| Crystal | Space group | Method | Volume [A^3/atom] |
|---|---|---|---|
| In5Ga3Bi8 | C2/m | MACE-MPA-0 (machine-learned potential) | 29 |